DFT results

ferberite (FeWO4) in P2/c, +2.25% biaxial strain in the (001) plane by DFT (PBEsol) => calculated E$_{gap}$ 0.00 eV